Task: estimate the PBEsol+DMFT result for C15 ZrMn2 (space group Fd-3m, cubic).
Answer: electronic heat capacity coefficient γ 28.737 mJ/(mol K²)